Computed values

| formula | space group | system | experiment | theory | computed E_gap [eV] |
|---|---|---|---|---|---|
| HfRuIrIn | F4̄3m | - | - | r²SCAN | 0.00 |
| Rb2NaMnBr6 | Fm-3m | - | - | HSE06 | 0.00 |
| NaYMgCl6 | P-31c | - | - | HSE06 | 6.37 |
| B8 BaO | - | - | BaO (Fm-3m): band gap 4.2 eV (single crystal) | r2SCAN+SOC | 2.90 |
| La2AlRhO6 | P21/m | - | - | r²SCAN | 1.29 |
| LiCuBi₂O₂S₂ | P4̄m2 | - | - | GW (G0W0 from r2SCAN) | 1.34 |
| Ba₂FeTaO₆ | Fm3̄m | - | - | HSE06 | 3.44 |
| PbHf₀.₅Zr₀.₅O₃ | Pbam | random alloy | - | HSE06 | 3.84 |
| In | I4/mmm | - | band gap 0 eV (a metal, no gap) | HISS | 0.00 |
| Ti₂Rh | I4/mmm | -3% strain applied along the [001] axis | unstrained Ti2Rh (phase not stated): band gap 0 eV (a metal, no gap) | HSE06 | 0.00 |
| Na₂Sr₃(O₂)₄ | P1̄ | - | - | HSE06 | 5.03 |
| CsBeUS₄ | P2₁/m | - | - | HSE06 | 1.05 |
| BiIrSe | P2₁3 | - | - | HSE06 | 1.18 |
| NaSr₂AlAs₃ | C2/m | - | - | r2SCAN+rVV10 | 0.25 |
| Mg₂SnP₂Te | I4̄m2 | - | - | r2SCAN+rVV10 | 1.10 |
| LiCa₂AtO₆ | R3̄ | - | - | HSE06 | 3.11 |
| Ag₈Nb(BC₄N₄)₇(CN)₄ | R3 | - | - | r²SCAN | 1.85 |
| ZrO2 | Pca21 | +2.4% shear strain between [001] and [010] | unstrained ZrO2 (phase not stated): band gap 5.8 eV | TASK | 5.06 |
| C24H30N6O6S2 | P-1 | - | - | HSE06 | 2.85 |
| Nb₂Pt₂S₇Te | Pm | - | - | HSEsol | 0.47 |
| C₁₆H₁₂N₆O₆ | P2₁/c | - | - | HSE06 | 2.26 |
| B-type Sc₂O₃ | C2/m | - | Sc2O3 (Ia-3): band gap 5.9 eV (single crystal) | GW (G0W0 from r2SCAN) | 5.90 |
| Sc₁₁Ni₄Cu₉ | Cmmm | - | - | r²SCAN | 0.00 |
| Hg3SSeTe | Cm | on the lattice of Cd3SSeTe | - | HSE06 | 0.00 |
| Mg₂CdZn₃O₆ | P3m1 | (101̄0)-plane biaxial strain: +0.8% | - | HSE06 | 2.89 |
| BaAl₄O₇ | Pnma | - | - | r²SCAN | 5.06 |
| Sr₂Ni₂As₂N | C2/m | -1% strain applied along the [001] axis | - | HSE06 | 0.00 |
| TiRuIrAl | F-43m | - | - | evGW0@r2SCAN | 0.63 |
| Ta₅NbMo₆ | Immm | - | - | HSE12s | 0.00 |
| CuMoO₃ | R3̄c | - | - | r2SCAN+U | 0.00 |
| YMg₄Rh₅ | P4/mmm | - | - | r²SCAN | 0.00 |
| PbAu2S4 | I41/a | - | - | r²SCAN | 0.27 |